First-principles data

r2SCAN meta-GGA gives C3 Ru1 Sc3 [Cmcm, #63] a volume of the conventional unit cell (Z = 4) of 380.0 Å³. PET-OMat-S (machine-learned potential) predicts that Co4 Fe2 Si1 Zn1 [R-3m, #166] has a volume of the conventional unit cell (hexagonal axes) of 271.5 Å³ and a number of atoms in the cell of 24. DFT (PBE) gives Cl5 Co1 Cs3 [I4/mcm, #140] a volume of the conventional unit cell (36 atoms) of 1311 Å³. MS-PBEl predicts that Ge1 Nb2 Si7 W2 [I4mm, #107] has a volume of the conventional unit cell of 340.1 Å³ and a number of formula units Z of 2. AM05 gives Ca1 La1 P1 S1 [R3m, #160] a volume of the conventional unit cell (hexagonal axes, 12 atoms) of 303.7 Å³ and a volume per atom of 25.31 Å³. r2SCAN meta-GGA predicts that Ag2 Tc1 Zn1 [P-3m1, #164] has a volume of the conventional unit cell of 497.9 Å³ and a number of formula units Z of 8. r²SCAN+rVV10 gives Ga1 In1 Se3 [P61, #169] a volume of the conventional unit cell of 796.2 Å³, a number of formula units Z of 6 and a volume per atom of 26.54 Å³. r²SCAN+rVV10 predicts that Al1 Bi1 S4 Sr1 [P21/m, #11] has a volume of the conventional unit cell of 339.5 Å³ and a number of atoms in the cell of 14. r²SCAN+rVV10 predicts that Rb4 S6 Si1 Sn1 [Cm, #8] has a volume of the conventional unit cell of 737.3 Å³ and a number of atoms in the cell of 24. DFT-LDA gives Pb2 Sc3 [R-3m, #166] a volume of the conventional unit cell (hexagonal axes) of 755.2 Å³ and a number of atoms in the cell of 30. optB88-vdW gives B2 N1 P1 [R3m, #160] a volume of the conventional unit cell (hexagonal axes) of 106.9 Å³ and a number of formula units Z of 3. DFT (PBEsol) predicts that Ba2 Pt2 Zn1 [Immm, #71] has a volume of the conventional unit cell of 248.1 Å³ and a number of formula units Z of 2.